- hexagonal FeWP2 (#194): HSE06 hybrid DFT (remark: doubtful: the average over energy may be far from the value at the Fermi level itself, and can even change the other way) electronic density of states near the Fermi level (within about 0.4 eV) 0.305 states/eV per atom
- hexagonal MgPtGa (#194): BEEF-vdW electronic density of states near the Fermi level (within about 0.4 eV) 0.317 states/eV per atom
- WTiCo8Al2 (P3m1): r2SCAN meta-GGA electronic density of states near the Fermi level (within about 0.4 eV) 0.977 states/eV per atom, near-EF spin polarization -38.76 %, maximum site-projected spin moment 1.737 μ_B
- monoclinic HfZrN (#10): SG4 electronic density of states near the Fermi level (within about 0.4 eV) 0.708 states/eV per atom